Simulation summary

pyrite-type gold diantimonide was studied in r2SCAN+rVV10, where its magnetic moment equals 0.00 μB/formula unit. Ba3Eu2Si2N6 (space group C2/c) was studied in r2SCAN meta-GGA, where its total magnetic moment equals 14.00 μB/formula unit. monoclinic Ba₂VO₃ (barium vanadium oxide) (space group C2/m) was studied in AM05, where its total magnetic moment per formula unit equals 0.00 μB. tetragonal Li₂Ni₅MnO₈ (lithium nickel manganese oxide) (space group P4₁22) was studied in r2SCAN+U, where its net moment equals 0.00 μB per formula unit.